First-principles data

With MACE-MPA-0 (machine-learned potential), we obtain for Sr2Nb3O8 in No. 12 a cell volume (26 atoms) of 382.6 Å³.

With DFT (LDA), we obtain for CoRuP in F-43m a unit cell volume of 146.6 Å³, a number of formula units Z of 4 and a volume per atom of 12.22 Å³.